| Compound | Symmetry | Functional | Remark | Net moment per formula unit [μB] |
|---|---|---|---|---|
| Au(AsF6)2 | P-1 | r2SCAN+rVV10 | - | 0.00 |
| FeCuSb2O6 | No. 146 | r2SCAN | doubtful: a reported test of magnetic order or of stability may not show what is said of it; another spin order may be lower | 5.0 |
| VSeCl | No. 11 | optB88-vdW | doubtful: the result may owe much to the strain of another method's geometry | 0.33 |
| BeSiP2 | No. 155 | HSE06 | - | 0.00 |
| LaMn2Ga2 | I4/mmm | PBEsol | not the ground state | 4.82 |
| CeYLi4In2 | P4/mmm | PBEsol | doubtful; another spin order may be lower | 0.89 |
| Tb2MgS4 | No. 227 | r2SCAN | 4f moments left out | 0.00 |
| Eu3SnZnTe5 | No. 160 | HSE06 | another spin order may be lower | 21.0 |
| GdNiAl4Ge2 | No. 166 | r2SCAN | the magnetic order is undecided | 0.00 |
| Co3ZnFe8O16 | P-4m2 | r2SCAN | - | 30.83 |
| Ru4FeGa5 | No. 123 | HSE06 | another spin order may be lower | 2.84 |
| HfZr2VS8 | No. 38 | r2SCAN+rVV10 | another spin order may be lower | 1.00 |
| BaCuN | No. 15 | PBE | - | 0.00 |
| MnFe6Pt | No. 65 | PBE | another spin order may be lower | 17.37 |
| MoCoP2 | No. 194 | r2SCAN | - | 0.00 |
| Zr4MoN2 | No. 139 | r2SCAN | - | 0.00 |